Computed values

Calculations on MnRuBr6 (space group C2/m) (-2.4% biaxial strain in the (010) plane) with r²SCAN+rVV10 yield a longest Br bond length in the first coordination shell of 2.695 Å and a relative change in the (010) interplanar spacing of 1.579 %.